Calculated properties

r²SCAN run on HfNiIr2 (Fm-3m, no. 225) finished: cell volume V (16 atoms) = 242.6 Å³, volume per atom = 15.16 Å³
MACE-MPA-0+D3(BJ) (machine-learned potential) run on SrAl2ZrO6 (I-42m, no. 121) finished: unit cell volume = 204.7 Å³, number of formula units Z = 2
r²SCAN+U run on MnScCl6 (C2, no. 5) finished: unit cell volume = 421.8 Å³, number of formula units Z = 2
PBEsol run on Hg5Be2Te7 (R-3m, no. 166) finished: cell volume V (hexagonal axes) = 1042 Å³, number of formula units Z = 3
r²SCAN+rVV10 run on RhPdAg2Cd4 (P4/mmm, no. 123) finished: unit cell volume = 138.9 Å³, number of formula units Z = 1, volume per atom = 17.36 Å³
vdW-DF3-opt2 run on NbRuIr2 (P4/mmm) finished: unit cell volume (Z = 1) = 58.88 Å³
r²SCAN+U run on FeMoO4 (P-42_1m, no. 113) finished: cell volume (12 atoms) = 130.6 Å³
r²SCAN run on Ti2MoFe6 (P-62m, no. 189) finished: cell volume V (Z = 4) = 475.2 Å³
r²SCAN+rVV10 run on CsBaI3 (Pnma, no. 62) finished: unit cell volume (Z = 4) = 964.4 Å³, volume per atom = 48.22 Å³
MACE-MPA-0 (machine-learned potential) run on DyNi2P2 (I4/mmm, no. 139) finished: conventional cell volume = 140.6 Å³, number of formula units Z = 2, volume per atom = 14.06 Å³
Stillinger-Weber (force field) run on Cd2SeS (P-4m2, no. 115) finished: unit cell volume = 104.9 Å³, number of formula units Z = 1
HSEsol run on SrCo2Ge2 (I4/mmm, no. 139) finished: conventional cell volume = 166.5 Å³, number of atoms in the cell = 10